DFT results

Calculations on cubic MgHfIr2 (Fm-3m) with GGA-PBEsol yield a volume of the conventional unit cell (16 atoms) of 252.6 Å³. Calculations on ScHf2Zn3 (P4/mmm) with GGA-PBEsol yield a unit-cell volume (6 atoms) of 104.8 Å³ and a volume per atom of 17.47 Å³. Calculations on hexagonal Sc2O (P63mc) with r²SCAN yield a unit cell volume of 93.43 Å³ and a number of atoms in the cell of 6. Calculations on MgRuIrSn (F-43m) with LDA yield a volume of the conventional unit cell (16 atoms) of 239.6 Å³. With r²SCAN, we obtain for monoclinic KSbP2S6 (P21) a unit-cell volume of 513.2 Å³, a number of atoms in the cell of 20 and a volume per atom of 25.66 Å³. With GGA-PBEsol, we obtain for tetragonal Rh2PdGa (I4/mmm) a conventional cell volume of 110.8 Å³ and a number of atoms in the cell of 8. With r²SCAN, we obtain for tetragonal Sr2ZrAu3Sb4 (P-4m2) a cell volume V (10 atoms) of 262.3 Å³. Calculations on orthorhombic LaMn6GaGe5 (Amm2) with r²SCAN yield a volume of the conventional unit cell (Z = 2) of 430.8 Å³. Calculations on tetragonal SnS (P42/mmc) with GGA-PBEsol yield a unit cell volume of 102.0 Å³, a number of atoms in the cell of 4 and a volume per atom of 25.50 Å³. With GGA-PBEsol, we obtain for trigonal ZrSi7C8 (P3m1) a cell volume V (16 atoms) of 175.6 Å³. With MACE-MPA-0 (machine-learned potential), we obtain for orthorhombic Sn3C2Ge (C2221) a cell volume V of 481.7 Å³ and a number of formula units Z of 4. With GGA-PBEsol, we obtain for hexagonal Mn3Ge (P63/mmc) a volume of the unit cell (Z = 2) of 92.59 Å³ and a volume per atom of 11.57 Å³. Calculations on tetragonal NiO2 (I41/amd) with r²SCAN+rVV10 yield a volume of the unit cell of 116.9 Å³ and a number of formula units Z of 4. Calculations on cubic YAuPb (F-43m) with GGA-PBE yield a volume of the conventional unit cell (12 atoms) of 321.4 Å³. Calculations on monoclinic ErFeZn2 (C2/m) with r²SCAN yield a unit cell volume of 2795 Å³ and a number of atoms in the cell of 160. Calculations on orthorhombic CsRbPdIBr5 (Imm2) with GGA-PBEsol yield a unit cell volume (Z = 2) of 591.3 Å³. Calculations on rhombohedral TiSiC2 (R3m) with PET-OMAD-S (machine-learned potential) yield a unit-cell volume (hexagonal axes) of 139.7 Å³ and a number of atoms in the cell of 12. With r²SCAN, we obtain for tetragonal MnAgAu4 (P4/mmm) a unit cell volume of 103.4 Å³ and a number of atoms in the cell of 6. Calculations on cubic perovskite PbHfO3 with HSE06 yield a conventional cell volume (5 atoms) of 70.55 Å³. With r²SCAN, we obtain for AcInGe (I41md) a cell volume V of 347.2 Å³ and a number of formula units Z of 4. Calculations on monoclinic Ba2CuCoN2 (P21/c) with r²SCAN yield a unit cell volume (Z = 2) of 251.3 Å³. With N12, we obtain for tetragonal HfPdZn4 (P4/mmm) a volume of the conventional unit cell (Z = 1) of 91.17 Å³. Calculations on Co2Pt8ZnCd (I4/mmm) with r²SCAN yield a unit cell volume of 353.4 Å³ and a number of atoms in the cell of 24. With rev-vdW-DF2, we obtain for vacancy-ordered double perovskite Cs2TiBr6 a unit cell volume of 1204 Å³ and a number of formula units Z of 4. Calculations on tetragonal WAgCu (I4mm) with SevenNet-l3i5 (machine-learned potential) yield a volume of the unit cell of 90.75 Å³ and a number of formula units Z of 2. Calculations on trigonal Be3Mg3S5Te (P3m1) with r²SCAN yield a unit cell volume (12 atoms) of 238.3 Å³ and a volume per atom of 19.86 Å³. Calculations on CrSnO4 (Cmmm) with PET-OMat-S (machine-learned potential) yield a volume of the unit cell (Z = 2) of 135.1 Å³. Calculations on triclinic C3H6Cl6Si3 (P-1) with r²SCAN+D3(BJ) yield a unit-cell volume of 605.7 Å³ and a number of formula units Z of 2. With GGA-PBE, we obtain for trigonal ZrSiC2 (P3m1) a cell volume of 108.5 Å³ and a number of atoms in the cell of 8. Calculations on orthorhombic MoPt2 (Immm) with r²SCAN yield a unit cell volume of 90.92 Å³ and a number of atoms in the cell of 6. Calculations on tetragonal In2ZnGeN4 (I-4) with r²SCAN+D3(BJ)-ATM yield a unit cell volume (Z = 2) of 211.6 Å³. Calculations on vacancy-ordered double perovskite Cs2TeBr6 (Fm-3m) with r²SCAN+D3 yield a conventional cell volume of 1305 Å³ and a number of atoms in the cell of 36.